Computed values

Task: estimate the r2SCAN+DMFT at 600 K, paramagnetic result for monoclinic scandium titanium nitride Sc$_{4}$TiN$_{5}$ [C2/m] (double counting: following, bands: r2scan, kelvin: 600).
Answer: band gap of the paramagnetic state from DMFT 0.0 eV, DMFT mass enhancement 1/Z 1.06, Sommerfeld coefficient γ per formula unit from DMFT 4.0 mJ/(mol K²), long-time local moment from DMFT 0.03 μ_B and instantaneous local moment (DFT+DMFT) 1.314 μ_B

Task: estimate the PBEsol+DMFT at 600 K with a fixed double counting, paramagnetic result for tetragonal intermetallic MnAl$_{2}$ [I4/mmm] (double counting: fixed, bands: pbesol, kelvin: 600).
Answer: band gap of the paramagnetic state from DMFT 0.0 eV, DMFT mass enhancement 1/Z 2.84, Sommerfeld coefficient γ per formula unit from DMFT 38.0 mJ/(mol K²), largest long-lived local moment along one axis in paramagnetic DMFT 1.47 μ_B and largest DMFT instantaneous local moment m$_{inst}$ along the spin quantisation axis 2.36 μ_B